First-principles data

[HSEsol] TlLaSe2 [No. 225]: unit cell volume (16 atoms) = 407.7 Å³, volume per atom = 25.48 Å³